1. MgK2ZnH2F4 [I4/mmm]: B3LYP (remark: doubtful: the cell and its end members may not have kept one structure) energy of mixing from MgK2ZnF6 and MgK2ZnH6 in the Fm-3m structure -54.02 meV/atom